Simulation summary

Y₆MgSi₂Se₁₄ (P3)
functional: diffusion Monte Carlo on cohesion (with LDA's fixed nodes)
DMC cohesive energy: 4.91 eV per atom